BaMgCuGe2 (space group I-4m2); r²SCAN; lightness (L*): 73; CIELAB red-green coordinate a*: -1; b*: 1; CIE 1976 a,b chroma: 1
La2Ni4CuGe3 (space group P-4m2); r²SCAN; DOS(E_F): 0.67 per eV per atom
HfIr5Ga2 (space group I4/mmm); r²SCAN; incompressibility: 274 GPa
LuH2I (space group R-3m); r2SCAN+D3(BJ); E_form: -1.09 eV/atom
Ag3SAt (space group P21); r2SCAN+rVV10; minimum Ag–S interatomic distance: 2.51 Å; minimum Ag–At interatomic distance: 2.89 Å
C6H8N2O (space group P21/c); r2SCAN+rVV10 shifted to the HSE06 gap; n(0): 1.74; ε_∞: 3.02; optical constant n at 589 nm: 1.78; long-wavelength birefringence: 0.219; double refraction for 589 nm light: 0.246; reciprocal dispersive power: 23
Ga6AlAsSb6 (space group R3m), neutral oxygen interstitial (O_i), supercell of 42 atoms; LDA; mean density of states in a window of roughly ±0.4 eV centred on E_F: 0.137 states/eV per atom
Sr2Pb (space group Pnma); r2SCAN shifted to the HSE06 gap; theoretical E_onset − E_g: 0.36 eV; direct optical absorption onset E_onset at 10 μm⁻¹: 1.20 eV; coefficient of direct absorption for 589 nm light: 72 per μm; ideal solar cell efficiency for a 0.5 μm thick absorber with direct absorption only: 2.9 %
Cu2Au8In (space group C2/m); r²SCAN; imaginary part of the dielectric constant due to interband transitions at 3 eV: 8.4; imaginary part of the dielectric constant due to interband transitions at 5 eV: 4.8
Li3W(PO4)2 (space group C2/m); r2SCAN+U shifted to the HSE06 gap; n(0): 1.81; ε_∞: 3.28; optical constant n at 589 nm: 1.84; long-wavelength birefringence: 0.024; double refraction for 589 nm light: 0.028; reciprocal dispersive power: 41
SnPtS2Se2 (space group Cm); rev-vdW-DF2; lowest q = 0 optical phonon frequency ν_opt (minus sign if imaginary): 81.84 1/cm; κ_l,avg (300 K): 15.51 W/(m K); average lattice thermal conductivity of the isotopically pure crystal at 300 K: 16.04 W/(m K)
Zr3PdPt2Al3 (space group P-62m); r²SCAN; lightness (L*): 81; CIELAB red-green coordinate a*: -1; b*: 5; CIE 1976 a,b chroma: 5
dolerophanite (Cu2O(SO4)); r²SCAN; density of states effective mass for electrons: 12 m₀; 300 K effective density of conduction-band states N_C: 1.1e+21 cm^-3; spacing of the two lowest conduction bands in the spin channel of the CBM: 0.03 eV; m_h*: 27 m₀; hole DOS effective mass: 18 m₀; effective density of states in the valence band at 300 K: 2e+21 cm^-3
CaAu2ZnAl2 (space group P-3m1); r²SCAN; stiffness coefficient c11: 169 GPa; stiffness coefficient c12: 91.0 GPa; stiffness coefficient c13: 37.6 GPa; stiffness coefficient c33: 92.9 GPa; stiffness coefficient c44: 20.8 GPa; stiffness coefficient c14: -2.2 GPa
NaCu4F8 (space group C2/m); r2SCAN+U; electric field gradient (EFG) V_zz at sodium nuclei: -0.57 ×10²¹ V/m²; asymmetry parameter of the electric field gradient at Na: 0.05; Na NQCC (absolute value): 1.42 MHz; Na NQR frequency ν_NQR (highest line): 0.711 MHz
KNaMo3O10 (space group Pnma); r2SCAN+U; incompressibility: 37 GPa
K3Ta2AsS11 (space group Cc); PBE+D3; cell parameter a: 14.287 Å; cell length b: 12.328 Å; lattice parameter c: 9.377 Å; beta: 100.03 °
BaSr3Ag4 (space group Im-3m); r²SCAN; theoretical bandgap: 0.00 eV
Hf4C2Sb (space group Cmcm); r²SCAN; ρλ figure of merit along the worst transport axis: 54.2 ×10⁻¹⁶ Ω m²
BeZn4S4Se (space group R3m); GGA-PBEsol (remark: without LO-TO splitting); maximum zone-center phonon frequency (no LO-TO splitting): 582 1/cm
Sc3Ag2Au (space group P4/mmm); r²SCAN; ω_p: 5.24 eV; Fermi-surface rms average of v_F: 5.72 ×10⁵ m/s; product of resistivity and mean free path: 10.6 ×10⁻¹⁶ Ω m²; minimum plasma energy ħω_p: 4.92 eV; Drude plasma energy (maximum over directions): 5.39 eV; ρλ product along the best axis: 9.82 ×10⁻¹⁶ Ω m²
Ta3NbRu (space group C2/m); r²SCAN; density of states at the Fermi level with spin-orbit coupling: 0.53 per eV per atom; atomisation energy per atom including spin-orbit effects: 7.22 eV/atom
A15 Nb3Ga; r²SCAN; λ at the reflectance dip: 460 nm; dip reflectance: 52 %
Ni2In-type CaF2 (space group P63/mmc); r²SCAN; mean Bader atomic volume of calcium: 11.4 Å3; mean Bader atomic volume of fluorine: 12.3 Å3
Ba5Ho8Mn4O21 (space group I4/m); r2SCAN+U (remark: 4f levels left out); convex hull distance ΔE_hull: 0.0 meV per atom; ρ: 7.80 g/cc; total magnetic moment without the 4f contribution: 0.00 μB per formula unit
ZrPS (space group Immm); r²SCAN; ω_p: 1.75 eV; Fermi-surface rms average of v_F: 3.55 ×10⁵ m/s; product of resistivity and mean free path: 62.9 ×10⁻¹⁶ Ω m²; minimum plasma energy ħω_p: 0.81 eV; Drude plasma energy (maximum over directions): 2.77 eV; ρλ product along the best axis: 27.0 ×10⁻¹⁶ Ω m²
LiBaZr2F11 (space group I4/m), T = 300 K; r²SCAN; lattice thermal conductivity κ_L: 2.1 W/(m K); phonon thermal conductivity of the isotopically pure crystal: 2.1 W/(m K); lattice thermal conductivity at a crystallite size of 100 nm: 1.8 W/(m K); lattice thermal diffusivity α_L: 0.75 mm²/s; isochoric heat capacity Cv: 2.76 MJ/(m³ K); heat-capacity-weighted anharmonic linewidth-to-frequency ratio in percent: 4.0
K6H4S (space group Cmcm); r2SCAN with spin–orbit coupling; valence-band spin splitting: 0.00 meV; k-linear spin-splitting coefficient of the valence band: 0.00 eV Å; magnitude of the conduction-band spin splitting: 0.00 meV; conduction-band spin-splitting coefficient α: 0.00 eV Å
CuMnF6 (space group R-3); r2SCAN+U; incompressibility: 40 GPa
orthorhombic disilicon dinitride oxide (100)/tetragonal RbAgO(101) stack; r2SCAN+rVV10; d_min (film–substrate): 1.58 Å
W6TeBr3Cl7 (01-12) surface (space group R32); r2SCAN+rVV10; specific surface energy: 0.26 J/m2
CdAlIO6 (space group P-31c); r2SCAN shifted to the HSE06 gap; n(0): 1.87; ε_∞: 3.50; optical constant n at 589 nm: 1.90; long-wavelength birefringence: 0.046; double refraction for 589 nm light: 0.048; reciprocal dispersive power: 38